Simulation summary

[r2SCAN+U] triclinic BiV5O10 in P1: hole effective mass along a direction 12° from [111] = 2.9 m_0, hole effective mass along a direction 7° from [01−1] = 4.0 m_0, hole effective mass along a direction 6° from [1−1−1] = 5.4 m_0